Simulation summary

formula  space group  system  functional  remark  pair association energy (negative favors association) [eV]
GaPb5STe5  P1, no. 1  well-separated dopants  optB88-vdW  doubtful: it includes the strain energy of another functional's geometry  -0.390